Simulation summary

Within r2SCAN, InHf<sub>3</sub>N<sub>2</sub> (space group P6<sub>3</sub>/mmc) is found to have a unit-cell volume of 179.8 Å³ and a number of formula units Z of 2.

Cr<sub>2</sub>MoCo<sub>5</sub> (space group Cmmm) was studied in AM05, where its cell volume (Z = 2) equals 172.4 Å³.

NaGeBiTe<sub>3</sub> (space group P3m1) was studied in r2SCAN, where its unit cell volume (Z = 1) equals 186.0 Å³.

ZrVMn (space group Imma) was studied in PBE, where its cell volume equals 185.0 Å³, its number of formula units Z equals 4 and its volume per atom equals 15.42 Å³.